Computed values

## CuInTe₂ (R3m, #160)
r2SCAN+rVV10 results
sunlight absorbed by an opaque piece: 67 %
daylight through a 10 nm film: 51 %
width of hyperbolic range: 0.00 eV
mean interband ε2 from 800 to 2500 nm: 4.9

## Tl₃ErI₆ (C2, #5)
r2SCAN+rVV10 results
remark: 4f levels left out
energy above hull: 32 meV/atom
density: 5.83 g/cm³
formation energy with spin-orbit coupling: -0.993 eV/atom

## Sr₂CaTe₃ (Immm, #71), for T = 300 K
r2SCAN+rVV10 results
median free path (heat carriers): 30 nm
median speed (heat carriers): 1.8 km/s
median lifetime (heat carriers): 15 ps

## Sc₄SiPSe₂ (P2/m, #10)
r2SCAN results
electrons per atom (filled shells, Se 4p): 4.8
band centre from the Fermi level (filled shells, Se 4p): -4.55 eV

## NaCa₂VF₈ (Cmmm, #65)
r2SCAN with spin–orbit coupling results
orbital moments (spins along c, V): -0.047 μB

## Na₃TaSSe₃ (R3m, #160)
PBEsol results
bulk modulus: 8 GPa

## Ti4VPd3 (P4/mmm)
r2SCAN+SOC results
calculated band gap: 0.00 eV

## NaLa2TaS6 (R3)
MACE-MPA-0+D3(BJ) (machine-learned potential) results
bulk modulus: 42 GPa

## double perovskite La₂CoPtO₆
r2SCAN+U results
energy above hull: 0.0 meV/atom
density: 8.25 g/cm³
formation energy with spin-orbit coupling: -2.484 eV/atom

## La₃NiN (Pnma, #62)
r2SCAN results
mean Bader charge (La): 1.19 e
mean Bader charge (Ni): -1.77 e
mean Bader charge (N): -1.81 e

## interface of Ga0.8125Al0.1875N with Ga0.125Al0.875N, pseudomorphic on Ga0.8125Al0.1875N(10−10)
HSE06 with spin–orbit coupling results
electron barrier from the first layer into the second: 0.764 eV
calculated first layer's gap: 3.62 eV
calculated second layer's gap: 4.88 eV

## Ti₂Se₉ (P-1, #2)
r2SCAN+rVV10 results
mean Bader basin volume (Ti): 9.4 Å³
mean Bader basin volume (Se): 28.9 Å³

## Ag₂GeS₃ (Imm2, #44)
r2SCAN results
distance to the next valence band: 0.52 eV

## MoCrAs₂ (Pmc2₁, #26)
r2SCAN results
elastic constant (C44): 114 GPa
elastic constant (C55): 124 GPa
elastic constant (C66): 63.3 GPa

## TiTaMn (Imma, #74)
r2SCAN results
states at Fermi level with spin-orbit coupling: 0.56 per eV per atom
cohesive energy with spin-orbit coupling: 5.10 eV/atom

## LuCuS₂ (Pnma, #62)
r2SCAN results
remark: without LO-TO splitting
highest zone-center phonon frequency: 370 cm-1